Nd2BiO2 (I4/mmm) by r²SCAN (remark: metallic, and in good metals electrons carry most of the heat) => bulk over shear modulus 2.08, longitudinal sound speed 3.81 km/s, transverse sound speed 2.06 km/s, mean sound speed 2.30 km/s, Debye temperature 243 K, minimum lattice thermal conductivity 0.55 W/(m K)
LaTiNbO6 (C2) by r²SCAN (remark: signs depend on the cell's orientation) => ions' part of the Pockels coefficient (r12) -1.00 pm/V, ions' part of the Pockels coefficient (r52) 0.80 pm/V, ions' part of the Pockels coefficient (r43) -0.55 pm/V, ions' part of the Pockels coefficient (r41) 0.63 pm/V, ions' part of the Pockels coefficient (r22) -0.52 pm/V, ions' part of the Pockels coefficient (r63) 0.18 pm/V